DFT results

At the r2SCAN+rVV10 level, AgGaSnS4 [I-4] (at a temperature of 300 K) shows a cubic anharmonic force as a percentage of the harmonic force at classical thermal displacements of 19, a 4ph percentage of the scattering rate of heat-carrying modes of 24 and a percent of lattice heat conduction due to interband phonon tunneling of 2.

According to r2SCAN+U+rVV10, CoMn2O6 [C2/m] (at a temperature of 300 K) has a cubic anharmonic force as a percentage of the harmonic force at classical thermal displacements of 12, a 4ph percentage of the scattering rate of heat-carrying modes of 4 and a percent of lattice heat conduction due to interband phonon tunneling of 0.00.

At the r2SCAN+rVV10 level, aurivilliusite (Hg2OI) (at a temperature of 300 K) shows a cubic anharmonic force as a percentage of the harmonic force at classical thermal displacements of 22, a 4ph percentage of the scattering rate of heat-carrying modes of 17 and a percent of lattice heat conduction due to interband phonon tunneling of 26.

According to r²SCAN, RbVO2(IO3)2 [P-1] (at a temperature of 300 K) has a cubic anharmonic force as a percentage of the harmonic force at classical thermal displacements of 16, a 4ph percentage of the scattering rate of heat-carrying modes of 12 and a percent of lattice heat conduction due to interband phonon tunneling of 30.

At the r2SCAN+rVV10 level, Sr2Ca2Bi2O [I4/mmm] (at 300 K) shows a cubic anharmonic force as a percentage of the harmonic force at classical thermal displacements of 16, a 4ph percentage of the scattering rate of heat-carrying modes of 15 and a percent of lattice heat conduction due to interband phonon tunneling of 4.

According to r²SCAN, Nd4MnOSe6 [P6_3mc] (at a temperature of 300 K) has a cubic anharmonic force as a percentage of the harmonic force at classical thermal displacements of 17, a 4ph percentage of the scattering rate of heat-carrying modes of 18 and a percent of lattice heat conduction due to interband phonon tunneling of 48.

At the r2SCAN+rVV10 level, Ge3Te2Se [P3m1] (at a temperature of 300 K) shows a cubic anharmonic force as a percentage of the harmonic force at classical thermal displacements of 21, a 4ph percentage of the scattering rate of heat-carrying modes of 12 and a percent of lattice heat conduction due to interband phonon tunneling of 10.

At the r²SCAN level, Ag2Ga2GeO6 [C2/m] (at 600 K) shows a cubic anharmonic force as a percentage of the harmonic force at classical thermal displacements of 20, a 4ph percentage of the scattering rate of heat-carrying modes of 16 and a percent of lattice heat conduction due to interband phonon tunneling of 8.

At the r2SCAN+rVV10 level, Sr3InP3 [Pnma] (at 600 K) shows a cubic anharmonic force as a percentage of the harmonic force at classical thermal displacements of 27, a 4ph percentage of the scattering rate of heat-carrying modes of 13 and a percent of lattice heat conduction due to interband phonon tunneling of 21.

At the r²SCAN level, CaY2O4 [Fd-3m] (at a temperature of 600 K) shows a cubic anharmonic force as a percentage of the harmonic force at classical thermal displacements of 22, a 4ph percentage of the scattering rate of heat-carrying modes of 7 and a percent of lattice heat conduction due to interband phonon tunneling of 7.

According to r2SCAN+rVV10, SrCa5Se6 [C2/m] (at a temperature of 300 K) has a cubic anharmonic force as a percentage of the harmonic force at classical thermal displacements of 18 and a 4ph percentage of the scattering rate of heat-carrying modes of 9.

At the r²SCAN level, La2B4O9 [P-1] (at a temperature of 600 K) shows a cubic anharmonic force as a percentage of the harmonic force at classical thermal displacements of 16, a 4ph percentage of the scattering rate of heat-carrying modes of 8 and a percent of lattice heat conduction due to interband phonon tunneling of 20.